crystal	symmetry	method	result
Be2NF	#122	DFT-r2SCAN	volume of the conventional unit cell (Z = 4) 127.4 Å³
TiSi3O8	#156	DFT-PBEsol	volume of the conventional unit cell 225.0 Å³; number of atoms in the cell 12
BiTeCl	#186	r2SCAN+rVV10	volume of the conventional unit cell 198.2 Å³; number of atoms in the cell 6; volume per atom 33.03 Å³
InGa4YN6	#156	rev-vdW-DF2	volume of the conventional unit cell 159.7 Å³; number of atoms in the cell 12; volume per atom 13.31 Å³
Mn2Sn(PO4)3	#167	r2SCAN+U	volume of the conventional unit cell (hexagonal axes, 108 atoms) 1342 Å³; volume per atom 12.43 Å³
Ni2MnCl6	#58	r2SCAN+U+rVV10	volume of the conventional unit cell (Z = 2) 358.6 Å³
Cr2GaC	#166	SevenNet-0 (machine-learned potential)	volume of the conventional unit cell (hexagonal axes, Z = 3) 134.4 Å³; volume per atom 11.20 Å³
Ga4AlPN3Sb	#8	PET-MAD-S 1.6 (machine-learned potential)	volume of the conventional unit cell (Z = 2) 307.1 Å³
Y3MoO6	#148	DFT-PBEsol	volume of the conventional unit cell (hexagonal axes, Z = 6) 829.9 Å³; volume per atom 13.83 Å³
Ca4FeO5	#12	r2SCAN+U	volume of the conventional unit cell (Z = 2) 260.6 Å³
NbTi2C3	#164	MACE-MPA-0 (machine-learned potential)	volume of the conventional unit cell (6 atoms) 63.45 Å³
La2Y2O	#123	DFT-PBEsol	volume of the conventional unit cell (Z = 1) 127.0 Å³